r2SCAN+rVV10 gives P3221 SiO2(10-10) on Im-3m Mo(110) (remark: this method missed its lab check) a film material's bulk static relative permittivity normal to the interface of 4.51 and an ion-clamped dielectric constant of the film's bulk crystal perpendicular to the film plane of 2.43.